DFT results

* Fe7 W6 (space group R-3m): DFT-r2SCAN states at the Fermi level per eV per atom of its element (W 5d) 0.87, states at the Fermi level per eV per atom of its element (Fe 3d) 0.80
* La2Pd4GaSn3 (space group P-4m2): DFT-r2SCAN states at the Fermi level per eV per atom of its element (La 5d) 0.91, states at the Fermi level per eV per atom of its element (La 4f) 0.090, states at the Fermi level per eV per atom of its element (Pd 4d) 0.26, states at the Fermi level per eV per atom of its element (Ga 4s) 0.037, states at the Fermi level per eV per atom of its element (Ga 4p) 0.52, states at the Fermi level per eV per atom of its element (Sn 5s) 0.036
* Al1 In3 Sr2 Zn4 (space group P-4m2): DFT-r2SCAN states at the Fermi level per eV per atom of its element (Sr 4d) 0.46, states at the Fermi level per eV per atom of its element (Zn 3d) 0.011, states at the Fermi level per eV per atom of its element (In 5s) 0.042, states at the Fermi level per eV per atom of its element (In 5p) 0.53, states at the Fermi level per eV per atom of its element (Al 3p) 0.40
* Zr5N6 (space group C2/m): DFT-r2SCAN states at the Fermi level per eV per atom of its element (Zr 4d) 0.41, states at the Fermi level per eV per atom of its element (N 2p) 0.10
* Li4Hg3Bi (space group I4/mmm): DFT-r2SCAN states at the Fermi level per eV per atom of its element (Hg 5d) 0.011, states at the Fermi level per eV per atom of its element (Bi 6s) 0.017, states at the Fermi level per eV per atom of its element (Bi 6p) 0.63
* V14WMo (space group Cmmm): DFT-r2SCAN states at the Fermi level per eV per atom of its element (V 3d) 1.08, states at the Fermi level per eV per atom of its element (W 5d) 0.45, states at the Fermi level per eV per atom of its element (Mo 4d) 0.44
* Cu2Au5Al (space group Pbam): DFT-r2SCAN states at the Fermi level per eV per atom of its element (Cu 3d) 0.11, states at the Fermi level per eV per atom of its element (Au 5d) 0.085, states at the Fermi level per eV per atom of its element (Al 3p) 0.41
* Sc5Pd9Si7 (space group P-6): DFT-r2SCAN states at the Fermi level per eV per atom of its element (Sc 3d) 0.48, states at the Fermi level per eV per atom of its element (Pd 4d) 0.13, states at the Fermi level per eV per atom of its element (Si 3p) 0.28
* Ac2 Cl1 Rh1 (space group R-3m): r2SCAN+rVV10 states at the Fermi level per eV per atom of its element (Ac 6d) 0.26, states at the Fermi level per eV per atom of its element (Ac 5f) 0.035, states at the Fermi level per eV per atom of its element (Rh 4d) 0.036, states at the Fermi level per eV per atom of its element (Cl 3p) 0.010
* La2CuAu3 (space group Fmmm): DFT-r2SCAN states at the Fermi level per eV per atom of its element (La 5d) 1.07, states at the Fermi level per eV per atom of its element (La 4f) 0.14, states at the Fermi level per eV per atom of its element (Cu 3d) 0.071, states at the Fermi level per eV per atom of its element (Au 5d) 0.058
* Al1 Co4 Ge3 Y2 (space group P-4m2): DFT-r2SCAN states at the Fermi level per eV per atom of its element (Y 4d) 0.65, states at the Fermi level per eV per atom of its element (Co 3d) 0.96, states at the Fermi level per eV per atom of its element (Al 3p) 0.45, states at the Fermi level per eV per atom of its element (Ge 4s) 0.027, states at the Fermi level per eV per atom of its element (Ge 4p) 0.33
* Ag2 Mg1 Y4 Zn1 (space group R-3m): DFT-r2SCAN states at the Fermi level per eV per atom of its element (Y 4d) 1.13, states at the Fermi level per eV per atom of its element (Ag 4d) 0.080, states at the Fermi level per eV per atom of its element (Zn 3d) 0.012
* Sc4NbCo5 (space group P4/mmm): DFT-r2SCAN states at the Fermi level per eV per atom of its element (Sc 3d) 0.32, states at the Fermi level per eV per atom of its element (Nb 4d) 0.97, states at the Fermi level per eV per atom of its element (Co 3d) 0.21
* As4 Ba1 Co6 (space group I4/mmm): DFT-r2SCAN states at the Fermi level per eV per atom of its element (Ba 5d) 0.18, states at the Fermi level per eV per atom of its element (Co 3d) 0.57, states at the Fermi level per eV per atom of its element (As 4s) 0.028, states at the Fermi level per eV per atom of its element (As 4p) 0.18
* Cu1 Sc2 Zn5 (space group Cmcm): DFT-r2SCAN states at the Fermi level per eV per atom of its element (Sc 3d) 1.19, states at the Fermi level per eV per atom of its element (Cu 3d) 0.11, states at the Fermi level per eV per atom of its element (Zn 3d) 0.010
* Cu3 Ge4 Pd1 Y2 (space group P-4m2): DFT-r2SCAN states at the Fermi level per eV per atom of its element (Y 4d) 0.46, states at the Fermi level per eV per atom of its element (Pd 4d) 0.28, states at the Fermi level per eV per atom of its element (Cu 3d) 0.11, states at the Fermi level per eV per atom of its element (Ge 4s) 0.045, states at the Fermi level per eV per atom of its element (Ge 4p) 0.30
* Au1 Pd2 Sr2 (space group Immm): DFT-r2SCAN states at the Fermi level per eV per atom of its element (Sr 4d) 0.26, states at the Fermi level per eV per atom of its element (Pd 4d) 0.12, states at the Fermi level per eV per atom of its element (Au 5d) 0.065
* Ag1 Al5 Fe4 (space group P4/mmm): DFT-r2SCAN states at the Fermi level per eV per atom of its element (Fe 3d) 0.72, states at the Fermi level per eV per atom of its element (Ag 4d) 0.041, states at the Fermi level per eV per atom of its element (Al 3p) 0.14
* Ge3 Ir5 La2 (space group Ibam): DFT-r2SCAN states at the Fermi level per eV per atom of its element (La 5d) 0.58, states at the Fermi level per eV per atom of its element (La 4f) 0.087, states at the Fermi level per eV per atom of its element (Ir 5d) 0.54, states at the Fermi level per eV per atom of its element (Ge 4s) 0.054, states at the Fermi level per eV per atom of its element (Ge 4p) 0.28
* Ag1 Al8 Sc2 (space group P4/mmm): DFT-r2SCAN states at the Fermi level per eV per atom of its element (Sc 3d) 0.61, states at the Fermi level per eV per atom of its element (Ag 4d) 0.074, states at the Fermi level per eV per atom of its element (Al 3p) 0.24
* Cr1 V14 (space group P42/mnm): DFT-r2SCAN states at the Fermi level per eV per atom of its element (V 3d) 0.64, states at the Fermi level per eV per atom of its element (Cr 3d) 0.47
* Ba2 Cu6 La1 (space group P6/mmm): DFT-r2SCAN states at the Fermi level per eV per atom of its element (Ba 5d) 0.85, states at the Fermi level per eV per atom of its element (La 5d) 1.31, states at the Fermi level per eV per atom of its element (La 4f) 0.12, states at the Fermi level per eV per atom of its element (Cu 3d) 0.067
* Nb1 Rh1 (space group Pmma): DFT-r2SCAN states at the Fermi level per eV per atom of its element (Nb 4d) 1.02, states at the Fermi level per eV per atom of its element (Rh 4d) 0.43
* CaCr6Ge6 (space group Amm2): DFT-r2SCAN states at the Fermi level per eV per atom of its element (Ca 3d) 0.13, states at the Fermi level per eV per atom of its element (Cr 3d) 0.37, states at the Fermi level per eV per atom of its element (Ge 4s) 0.020, states at the Fermi level per eV per atom of its element (Ge 4p) 0.14
* La2Rh4GaSb3 (space group P-4m2): DFT-r2SCAN states at the Fermi level per eV per atom of its element (La 5d) 0.70, states at the Fermi level per eV per atom of its element (La 4f) 0.077, states at the Fermi level per eV per atom of its element (Rh 4d) 0.57, states at the Fermi level per eV per atom of its element (Ga 4s) 0.045, states at the Fermi level per eV per atom of its element (Ga 4p) 0.55, states at the Fermi level per eV per atom of its element (Sb 5s) 0.017
* La1 Sr1 Zn10 (space group Pmmm): DFT-r2SCAN states at the Fermi level per eV per atom of its element (Sr 4d) 0.59, states at the Fermi level per eV per atom of its element (La 5d) 0.91, states at the Fermi level per eV per atom of its element (La 4f) 0.10, states at the Fermi level per eV per atom of its element (Zn 3d) 0.007
* Al1 Pd9 V2 (space group P4/mmm): DFT-r2SCAN states at the Fermi level per eV per atom of its element (V 3d) 1.15, states at the Fermi level per eV per atom of its element (Pd 4d) 0.41, states at the Fermi level per eV per atom of its element (Al 3p) 0.14
* Zn16 Zr1 (space group Cmcm): DFT-r2SCAN states at the Fermi level per eV per atom of its element (Zr 4d) 0.79, states at the Fermi level per eV per atom of its element (Zn 3d) 0.006
* Ca2 Ga1 Zn1 (space group P4/mmm): DFT-r2SCAN states at the Fermi level per eV per atom of its element (Ca 3d) 0.34, states at the Fermi level per eV per atom of its element (Zn 3d) 0.006, states at the Fermi level per eV per atom of its element (Ga 4s) 0.023, states at the Fermi level per eV per atom of its element (Ga 4p) 0.66
* Sr2Pd4SnAs3 (space group P-4m2): DFT-r2SCAN states at the Fermi level per eV per atom of its element (Sr 4d) 0.40, states at the Fermi level per eV per atom of its element (Pd 4d) 0.43, states at the Fermi level per eV per atom of its element (Sn 5s) 0.14, states at the Fermi level per eV per atom of its element (Sn 5p) 0.45, states at the Fermi level per eV per atom of its element (As 4s) 0.063, states at the Fermi level per eV per atom of its element (As 4p) 0.65
* Co6 Nb3 Ta4 (space group R-3m): DFT-r2SCAN states at the Fermi level per eV per atom of its element (Ta 5d) 0.94, states at the Fermi level per eV per atom of its element (Nb 4d) 0.63, states at the Fermi level per eV per atom of its element (Co 3d) 0.80
* Sc3Ag4Ge2 (space group P-62m): DFT-r2SCAN states at the Fermi level per eV per atom of its element (Sc 3d) 0.64, states at the Fermi level per eV per atom of its element (Ag 4d) 0.053, states at the Fermi level per eV per atom of its element (Ge 4s) 0.018, states at the Fermi level per eV per atom of its element (Ge 4p) 0.20